Calculated properties

| compound | space group | theory | energy of the lowest non-ferromagnetic order relative to the ferromagnetic state [meV per magnetic atom] |
|---|---|---|---|
| Mn2InSbO6 | R3 | r²SCAN+U | -12 |